Computed values

compound; symmetry; case; method; result
orthorhombic Ca₃InBi₂N; Immm; -; r2SCAN+rVV10; compression modulus 52 GPa
orthorhombic Lu₂ReB₆; Pbam; -; r2SCAN meta-GGA; "average Lu Bader charge 1.69 e; average Re Bader charge 0.22 e; average B Bader charge -0.60 e"
rhombohedral AuSb₂Te; R-3m; -; r2SCAN+rVV10; "intraband plasma frequency 8.86 eV; rms band velocity at the Fermi level 12.6 ×10⁵ m/s; ρλ 8.20 ×10⁻¹⁶ Ω m²; smallest principal plasma frequency 8.42 eV; highest plasma frequency ωp in any direction 9.67 eV; product of resistivity and electron mean free path along the most favourable axis 6.98 ×10⁻¹⁶ Ω m²"
orthorhombic Ga₃P₂As; C222; with the lattice vectors of In₃P₂As; HSE06 hybrid DFT; calculated direct band gap 0.298 eV